When lithium indium telluride in P3m1 is calculated with DFT (LDA), the volume of the conventional unit cell is 122.6 Å³ and the number of formula units Z is 1. We ran PET-MAD-S 1.6 (machine-learned potential) on Ba₆Mg₆As₅PH₆ in P31m and found that its unit cell volume (24 atoms) is 538.1 Å³ and its volume per atom is 22.42 Å³. We ran SCAN+rVV10 on Cs₂SiS₃ in C2/m and found that its volume of the conventional unit cell is 780.8 Å³ and its number of formula units Z is 4. When Ca3AsN in Pnma is calculated with r2SCAN+rVV10, the conventional cell volume is 422.4 Å³ and the number of formula units Z is 4. We ran optPBE-vdW on ScCdIn₂ in P4/mmm and found that its unit cell volume (4 atoms) is 91.03 Å³. When Ag2IF·H2O in P21 is calculated with r2SCAN+rVV10, the volume of the conventional unit cell is 219.1 Å³ and the number of formula units Z is 2. When B₄N₃Sb in Amm2 is calculated with PET-OMAD-S (machine-learned potential), the unit cell volume (Z = 2) is 175.8 Å³. When CaB₂C₂ in Pnnm is calculated with AM05, the unit cell volume is 108.8 Å³ and the number of formula units Z is 2. When LaYAl₂O₆ in P4/mmm is calculated with PW91, the unit cell volume (10 atoms) is 106.3 Å³. When L12 Pd₃Cu is calculated with HISS, the unit cell volume is 56.94 Å³ and the number of formula units Z is 1. When Pd2AuZn3 in P4/mmm is calculated with DFT (LDA), the unit cell volume (Z = 1) is 83.43 Å³. We ran r2SCAN+rVV10 on C₉H₇N₃OS in P1̄ and found that its unit cell volume is 430.1 Å³ and its number of formula units Z is 2. We ran r2SCAN+U+rVV10 on Rb2CdCrCl6 in I4/mmm and found that its unit cell volume is 528.4 Å³, its number of formula units Z is 2 and its volume per atom is 26.42 Å³. We ran PW91 on La₃Sn in Pm3̄m and found that its volume of the unit cell (4 atoms) is 128.6 Å³. We ran Stillinger-Weber (force field) on Cd₄ZnHgS₆ in Cm and found that its unit cell volume is 576.2 Å³ and its number of atoms in the cell is 24. When AgLiTcCl6 in R3 is calculated with rVV10, the unit-cell volume (hexagonal axes, Z = 3) is 595.8 Å³. We ran DFT (r2SCAN) on Ca2Cu3O4Cl2 in I4/mmm and found that its volume of the unit cell is 347.8 Å³ and its number of atoms in the cell is 22. When Ta₃Ni₄ in I4/mmm is calculated with DFT (r2SCAN), the cell volume is 191.4 Å³, the number of atoms in the cell is 14 and the volume per atom is 13.67 Å³. When HfTaW2C4 in C2/m is calculated with PET-OMat-S (machine-learned potential), the unit-cell volume (16 atoms) is 178.4 Å³ and the volume per atom is 11.15 Å³. We ran DFT (PBEsol) on BiBa₂NbO₆ in P4/mmm and found that its unit-cell volume is 156.5 Å³ and its number of atoms in the cell is 10. We ran DFT (PBEsol) on Si₄CGe₃ in P4̄m2 and found that its unit cell volume (Z = 1) is 145.3 Å³ and its volume per atom is 18.17 Å³. When RbGaBiH in P3m1 is calculated with hybrid DFT (HSE06), the cell volume is 112.5 Å³, the number of formula units Z is 1 and the volume per atom is 28.12 Å³. When C8H20Cu2I2N4S4 in P-1 is calculated with r2SCAN+rVV10, the volume of the unit cell (Z = 1) is 480.6 Å³. When Sb in P4/mmm is calculated with r2SCAN+D4, the volume of the unit cell is 29.03 Å³, the number of atoms in the cell is 1 and the volume per atom is 29.03 Å³. We ran DFT (r2SCAN) on VIr in C2/m and found that its volume of the unit cell (4 atoms) is 54.57 Å³. We ran DFT (r2SCAN) on ThP₂S₆ in P4₂/m and found that its conventional cell volume is 488.5 Å³ and its number of formula units Z is 2. When Ca₆N in R3̄ is calculated with r2SCAN+rVV10, the conventional cell volume (hexagonal axes, Z = 3) is 709.4 Å³. When Ta₃Nb₃Cd₃Ag in Amm2 is calculated with r2SCAN+SOC, the volume of the unit cell (Z = 2) is 374.5 Å³. When C18H14MnN8O4 in P-1 is calculated with r2SCAN+rVV10, the cell volume V (45 atoms) is 516.6 Å³. When ordered Ge₀.₂₅Si₀.₇₅O₂ in C2 is calculated with PET-OMAD-S (machine-learned potential), the unit cell volume (24 atoms) is 352.6 Å³. When ScGaAl2N4 in P4mm is calculated with SevenNet-l3i5+D3(BJ) (machine-learned potential), the unit cell volume is 75.04 Å³ and the number of formula units Z is 1. We ran r2SCAN+rVV10 on Pd₂Te in Pnma and found that its volume of the unit cell (Z = 4) is 225.2 Å³ and its volume per atom is 18.77 Å³.